Calculated properties

With DFT (r2SCAN), we obtain for Zr2Ga (P63/mmc, #194) an electric field gradient V_zz at Ga of 1.62 ×10²¹ V/m², an EFG asymmetry (Ga) of 0.00, an abs(C_Q) for Ga of 6.69 MHz and a highest zero-field quadrupole resonance frequency of the Ga nuclei of 3.35 MHz.
Calculations on CaCu2Si (P63/mmc) with DFT (r2SCAN) yield an electric field gradient V_zz at Ca of -2.04 ×10²¹ V/m², an EFG asymmetry (Ca) of 0.00, an abs(C_Q) for Ca of 2.02 MHz, a highest zero-field quadrupole resonance frequency of the Ca nuclei of 0.432 MHz, an electric field gradient V_zz at Cu of 5.32 ×10²¹ V/m² and an EFG asymmetry (Cu) of 0.00.
With DFT (r2SCAN), we obtain for Mg3Ag2Al (P4/mmm, #123) an electric field gradient V_zz at Al of -0.43 ×10²¹ V/m², an EFG asymmetry (Al) of 0.00, an abs(C_Q) for Al of 1.53 MHz and a highest zero-field quadrupole resonance frequency of the Al nuclei of 0.460 MHz.
Calculations on K2Sb2Se5 (P-1) with r²SCAN+rVV10 yield an electric field gradient V_zz at K of -1.46 ×10²¹ V/m², an EFG asymmetry (K) of 0.54, an abs(C_Q) for K of 2.14 MHz, a highest zero-field quadrupole resonance frequency of the K nuclei of 1.12 MHz, an electric field gradient V_zz at Sb of -17.4 ×10²¹ V/m² and an EFG asymmetry (Sb) of 0.55.
With r²SCAN+U, we obtain for Cs2BaPu3O12 (P-1, #2) an electric field gradient V_zz at Cs of 6.57 ×10²¹ V/m², an EFG asymmetry (Cs) of 0.99, an abs(C_Q) for Cs of 0.545 MHz, a highest zero-field quadrupole resonance frequency of the Cs nuclei of 0.104 MHz, an electric field gradient V_zz at Ba of 9.34 ×10²¹ V/m² and an EFG asymmetry (Ba) of 0.64.
With r²SCAN+rVV10, we obtain for Hf2Te3 (R-3, #148) an electric field gradient V_zz at Te of -3.46 ×10²¹ V/m² and an EFG asymmetry (Te) of 0.98.
Calculations on KPbInBr6 (P-31c) with r²SCAN+rVV10 yield an electric field gradient V_zz at K of 0.045 ×10²¹ V/m², an EFG asymmetry (K) of 0.00, an abs(C_Q) for K of 0.066 MHz, a highest zero-field quadrupole resonance frequency of the K nuclei of 0.033 MHz, an electric field gradient V_zz at Pb of 5.30 ×10²¹ V/m² and an EFG asymmetry (Pb) of 0.00.
Calculations on Tl2ScNb6Cl18 (R-3, #148) with DFT (r2SCAN) yield an electric field gradient V_zz at Tl of -2.67 ×10²¹ V/m², an EFG asymmetry (Tl) of 0.00, an electric field gradient V_zz at Sc of -0.23 ×10²¹ V/m², an EFG asymmetry (Sc) of 0.00, an abs(C_Q) for Sc of 1.20 MHz and a highest zero-field quadrupole resonance frequency of the Sc nuclei of 0.257 MHz.
With r²SCAN+rVV10, we obtain for CaAl2Si2-type BaCd2As2 an electric field gradient V_zz at As of -2.06 ×10²¹ V/m², an EFG asymmetry (As) of 0.00, an abs(C_Q) for As of 15.5 MHz and a highest zero-field quadrupole resonance frequency of the As nuclei of 7.73 MHz.
With DFT (r2SCAN), we obtain for HfVGe (P4/nmm, #129) an electric field gradient V_zz at Hf of -8.82 ×10²¹ V/m², an EFG asymmetry (Hf) of 0.00, an abs(C_Q) for Hf of 718 MHz, a highest zero-field quadrupole resonance frequency of the Hf nuclei of 154 MHz, an electric field gradient V_zz at V of 0.44 ×10²¹ V/m² and an EFG asymmetry (V) of 0.00.
Calculations on Sr4Al6O12S (I-43m) with DFT (r2SCAN) yield an electric field gradient V_zz at S of 0.00 ×10²¹ V/m².
Calculations on Sc2Rh4GaGe (P4/mmm, #123) with DFT (r2SCAN) yield an electric field gradient V_zz at Rh of 0.90 ×10²¹ V/m², an EFG asymmetry (Rh) of 0.50, an electric field gradient V_zz at Ga of -0.11 ×10²¹ V/m², an EFG asymmetry (Ga) of 0.00, an abs(C_Q) for Ga of 0.440 MHz and a highest zero-field quadrupole resonance frequency of the Ga nuclei of 0.220 MHz.
Calculations on ordered LiBa0.5Sr0.5As0.5P0.5 (P3m1, #156) with DFT (r2SCAN) yield an electric field gradient V_zz at Ba of -5.38 ×10²¹ V/m², an EFG asymmetry (Ba) of 0.00, an abs(C_Q) for Ba of 30.7 MHz, a highest zero-field quadrupole resonance frequency of the Ba nuclei of 15.3 MHz, an electric field gradient V_zz at Sr of -0.75 ×10²¹ V/m² and an EFG asymmetry (Sr) of 0.00.
Calculations on Ca3YPd4 (P4/mmm, #123) with DFT (r2SCAN) yield an electric field gradient V_zz at Y of 1.34 ×10²¹ V/m² and an EFG asymmetry (Y) of 0.00.
With DFT (r2SCAN), we obtain for MgRhIr2B (P4/mmm, #123) an electric field gradient V_zz at Mg of -0.33 ×10²¹ V/m², an EFG asymmetry (Mg) of 0.00, an abs(C_Q) for Mg of 1.57 MHz, a highest zero-field quadrupole resonance frequency of the Mg nuclei of 0.472 MHz and an EFG asymmetry (Rh) of 0.00.
With DFT (r2SCAN), we obtain for ScRhGa2 (Cmcm, #63) an electric field gradient V_zz at Ga of 4.84 ×10²¹ V/m², an EFG asymmetry (Ga) of 0.03, an abs(C_Q) for Ga of 20.0 MHz and a highest zero-field quadrupole resonance frequency of the Ga nuclei of 10.0 MHz.
With DFT (r2SCAN), we obtain for AlTi3S6 (P-1) an electric field gradient V_zz at Al of -0.57 ×10²¹ V/m², an EFG asymmetry (Al) of 1, an abs(C_Q) for Al of 2.02 MHz and a highest zero-field quadrupole resonance frequency of the Al nuclei of 0.536 MHz.
Calculations on TiAuAl (P63/mmc, #194) with DFT (r2SCAN) yield an electric field gradient V_zz at Ti of -5.52 ×10²¹ V/m², an EFG asymmetry (Ti) of 0.13, an abs(C_Q) for Ti of 33.0 MHz, a highest zero-field quadrupole resonance frequency of the Ti nuclei of 7.06 MHz, an electric field gradient V_zz at Al of 3.38 ×10²¹ V/m² and an EFG asymmetry (Al) of 0.02.
Calculations on Tl3BiPu2S6 (C2/m, #12) with r²SCAN+rVV10 yield an electric field gradient V_zz at Bi of -7.56 ×10²¹ V/m², an EFG asymmetry (Bi) of 0.22, an abs(C_Q) for Bi of 77.1 MHz and a highest zero-field quadrupole resonance frequency of the Bi nuclei of 12.8 MHz.
Calculations on Rb2Sr2US6 (C2/m) with r²SCAN+rVV10 yield an electric field gradient V_zz at Rb of -4.18 ×10²¹ V/m², an EFG asymmetry (Rb) of 0.44, an abs(C_Q) for Rb of 13.5 MHz, a highest zero-field quadrupole resonance frequency of the Rb nuclei of 6.96 MHz, an electric field gradient V_zz at Sr of 3.44 ×10²¹ V/m² and an EFG asymmetry (Sr) of 0.06.
Calculations on CsPtNpS3 (Cmcm) with r²SCAN+rVV10 yield an electric field gradient V_zz at Cs of 8.51 ×10²¹ V/m², an EFG asymmetry (Cs) of 0.23, an abs(C_Q) for Cs of 0.706 MHz and a highest zero-field quadrupole resonance frequency of the Cs nuclei of 0.150 MHz.
With DFT (r2SCAN), we obtain for Y2Rh2Cu (C2/c) an electric field gradient V_zz at Y of 6.20 ×10²¹ V/m², an EFG asymmetry (Y) of 0.39, an electric field gradient V_zz at Rh of -13.7 ×10²¹ V/m², an EFG asymmetry (Rh) of 0.87, an electric field gradient V_zz at Cu of -3.83 ×10²¹ V/m² and an EFG asymmetry (Cu) of 0.58.
With DFT (r2SCAN), we obtain for ordered Ba0.5Ca2.5Mg2 (P4/mmm, #123) an electric field gradient V_zz at Ba of -8.87 ×10²¹ V/m², an EFG asymmetry (Ba) of 0.00, an abs(C_Q) for Ba of 50.6 MHz and a highest zero-field quadrupole resonance frequency of the Ba nuclei of 25.3 MHz.
With DFT (r2SCAN), we obtain for LaMg2Rh2 (P4/mbm, #127) an electric field gradient V_zz at La of 20.5 ×10²¹ V/m², an EFG asymmetry (La) of 0.00, an abs(C_Q) for La of 102 MHz, a highest zero-field quadrupole resonance frequency of the La nuclei of 21.9 MHz, an electric field gradient V_zz at Mg of -0.91 ×10²¹ V/m² and an EFG asymmetry (Mg) of 0.19.
With DFT (r2SCAN), we obtain for Mg2Ru5AlB2 (P4/mbm, #127) an electric field gradient V_zz at Mg of -0.45 ×10²¹ V/m², an EFG asymmetry (Mg) of 0.27, an abs(C_Q) for Mg of 2.14 MHz, a highest zero-field quadrupole resonance frequency of the Mg nuclei of 0.634 MHz, an electric field gradient V_zz at Al of 0.25 ×10²¹ V/m² and an EFG asymmetry (Al) of 0.00.
With DFT (r2SCAN), we obtain for La12Co6Si (Im-3, #204) an electric field gradient V_zz at La of 7.17 ×10²¹ V/m², an EFG asymmetry (La) of 0.76, an abs(C_Q) for La of 35.7 MHz, a highest zero-field quadrupole resonance frequency of the La nuclei of 7.18 MHz, an electric field gradient V_zz at Co of -3.60 ×10²¹ V/m² and an EFG asymmetry (Co) of 0.10.
With DFT (r2SCAN), we obtain for CaHfO3 (calcium hafnium oxide) (Cmcm, #63) an electric field gradient V_zz at Hf of -5.40 ×10²¹ V/m², an EFG asymmetry (Hf) of 0.80, an abs(C_Q) for Hf of 440 MHz and a highest zero-field quadrupole resonance frequency of the Hf nuclei of 87.9 MHz.
With DFT (r2SCAN), we obtain for YSc2Ag (Pnma, #62) an electric field gradient V_zz at Y of -3.60 ×10²¹ V/m², an EFG asymmetry (Y) of 0.58, an electric field gradient V_zz at Sc of 2.09 ×10²¹ V/m², an EFG asymmetry (Sc) of 0.55, an abs(C_Q) for Sc of 11.1 MHz and a highest zero-field quadrupole resonance frequency of the Sc nuclei of 2.31 MHz.
With DFT (r2SCAN), we obtain for TlCoUS3 (Cmcm, #63) an electric field gradient V_zz at Tl of -3.44 ×10²¹ V/m², an EFG asymmetry (Tl) of 0.95, an electric field gradient V_zz at Co of 4.35 ×10²¹ V/m², an EFG asymmetry (Co) of 0.04, an abs(C_Q) for Co of 44.2 MHz and a highest zero-field quadrupole resonance frequency of the Co nuclei of 9.47 MHz.
With r²SCAN+rVV10, we obtain for RbUOCl4 (C2/m, #12) an electric field gradient V_zz at Rb of 1.33 ×10²¹ V/m², an EFG asymmetry (Rb) of 0.90, an abs(C_Q) for Rb of 4.29 MHz, a highest zero-field quadrupole resonance frequency of the Rb nuclei of 2.41 MHz, an electric field gradient V_zz at O of 2.72 ×10²¹ V/m² and an EFG asymmetry (O) of 0.18.
Calculations on FeIr2 (Cmcm) with DFT (r2SCAN) yield an electric field gradient V_zz at Fe of 0.79 ×10²¹ V/m².
Calculations on Y2NBr2Cl (C2/m) with r²SCAN+rVV10 yield an electric field gradient V_zz at N of 1.76 ×10²¹ V/m², an EFG asymmetry (N) of 0.34, an abs(C_Q) for N of 0.872 MHz, a highest zero-field quadrupole resonance frequency of the N nuclei of 0.729 MHz, an electric field gradient V_zz at Cl of 3.41 ×10²¹ V/m² and an EFG asymmetry (Cl) of 0.10.